First-principles data

LAK predicts that tetragonal Pd-Fe-Pt compound Pd3FePt4 (P4/mmm) (remark: another spin order may be lower) has a net moment per formula unit of 5.96 μB.
r²SCAN gives monoclinic niobium oxide Nb5O6 (C2/m) a magnetic moment per formula unit of 0.00 μB.
r²SCAN+rVV10 gives rhombohedral rhodium vanadium sulfide RhVS3 (R-3) a net magnetic moment of 0.00 μB per formula unit.
r²SCAN predicts that monoclinic calcium magnesium nitride Ca3MgN (P2_1/m) has a total magnetic moment per formula unit of 0.00 μB.
r²SCAN predicts that Ag5Ga2 (C2/c) has a total spin moment per formula unit of 0.00 μB.
rev-vdW-DF2 gives La3Zn11 (Immm) a net moment of 0.00 μB per formula unit.
r²SCAN predicts that Sr2Ca2Fe4O9 (I4/mmm) has a total spin moment of 0.00 μB per formula unit.
r²SCAN predicts that Y2Ni8Zn9 (R-3m) has a net magnetic moment of 0.00 μB per formula unit.
r²SCAN gives tetragonal Mg-Pd-In compound Mg2PdIn2 (I4/mmm) a net magnetic moment of 0.00 μB per formula unit.
r²SCAN predicts that CaPdCu4 (Cmmm) has a magnetic moment of 0.00 μB per formula unit.
r²SCAN gives tetragonal Zr-Ti-Zn compound Zr5TiZn4 (P4/mmm) a net moment of 0.00 μB per formula unit.
rVV10 gives ScMnAu4 (P4/mmm) (remark: other calculations of this phase find no net moment) a total spin moment of 3.79 μB/formula unit.
r²SCAN+rVV10 gives monoclinic IrTe2 (iridium ditelluride) (C2/m) a total magnetic moment of 0.00 μB/formula unit.
HSE06 predicts that tetragonal terbium cobalt boride TbCo2B2 (I4/mmm) (remark: not the ground state) has a total magnetic moment of 5.96 μB per formula unit.
LDA predicts that rhombohedral lanthanum indium iron oxide La2InFeO6 (R-3) (remark: another spin order may be lower) has a total magnetic moment of 5.00 μB/formula unit.
PBE gives CdMnSeTe (R3m) (remark: not the ground state) a magnetic moment per formula unit of 5.00 μB.
HSEsol predicts that GdZnAsO (P4/nmm) (remark: other calculations of this phase find no net moment) has a magnetic moment of 7.0 μB/formula unit.
HSE06 predicts that orthorhombic Cu2CdSiS4 (Pmc2_1) has a magnetic moment of 0.00 μB per formula unit.
r²SCAN+rVV10 predicts that tetragonal hafnium zirconium nitride HfZr2N3 (I4/mmm) has a net moment per formula unit of 0.00 μB.
rev-vdW-DF2+U predicts that rhombohedral titanium chromium oxide TiCr3O6 (R3) (remark: doubtful; another spin order may be lower) has a total spin moment of 2.0 μB per formula unit.
r²SCAN predicts that orthorhombic barium magnesium oxide Ba2Mg3O5 (Cmc2_1) has a net moment of 0.00 μB/formula unit.
r²SCAN predicts that monoclinic indium zirconium selenide In2ZrSe3 (P2_1/m) has a net moment of 0.00 μB/formula unit.
r²SCAN predicts that trigonal NaZr2PS2 (P-3m1) has a magnetic moment of 0.00 μB/formula unit.
r²SCAN+rVV10 gives tetragonal Ti-Ta compound TiTa8 (I4/mmm) (remark: the magnetic order is undecided) a magnetic moment of 0.00 μB per formula unit.
r²SCAN gives hexagonal zirconium tin antimonide Zr5SnSb3 (P6_3/mcm) a magnetic moment of 0.00 μB per formula unit.
TM gives cubic MnF3 (manganese(III) fluoride) (Pm-3m) a total magnetic moment per formula unit of 4.0 μB.
PBEsol predicts that cubic tantalum beryllium gallium carbide Ta3Be2GaC (Fd-3m) has a net moment per formula unit of 0.00 μB.
r²SCAN gives monoclinic lanthanum tin tantalum oxide LaSnTaO6 (P2_1/c) a total spin moment of 0.00 μB per formula unit.
PBEsol predicts that Sr2ZrRuO6 (P4/mmm) (remark: doubtful; another spin order may be lower) has a magnetic moment of 1.08 μB per formula unit.
r²SCAN predicts that tetragonal Ho-Cu-Zn compound Ho2Cu2Zn (P4/mbm) (remark: 4f moments left out) has a net magnetic moment of 0.00 μB/formula unit.
r²SCAN predicts that hexagonal Ti-Nb-Ga compound TiNbGa (P6_3/mmc) has a magnetic moment of 0.00 μB per formula unit.
LDA (VWN) predicts that tetragonal dysprosium iridium silicide DyIrSi3 (I4mm) (remark: other calculations of this phase find no net moment) has a magnetic moment of 4.63 μB/formula unit.